Simulation summary

Compound  Space group  Case  Theory  Result
NbSe4Ti  P2/m  -  r2SCAN+rVV10  exfoliation energy (E_exf) 23.3 meV Å⁻²; E_exfoliation 83 meV per atom; N(E_F) of the monolayer 0.41 per eV per atom; work function W of the 2D sheet 5.21 eV; monolayer thickness t (top to bottom atomic plane) 3.21 angstrom
calcium orthogermanate  Fddd  conduction-band electrons  r2SCAN+SOC  Seebeck coefficient at 600 K and a carrier concentration of 1e+18 cm⁻³ -477 uV/K; Seebeck coefficient at 600 K and a carrier concentration of 1e+19 cm⁻³ -282 uV/K; Seebeck coefficient at 600 K and a carrier concentration of 1e+20 cm⁻³ -113 uV/K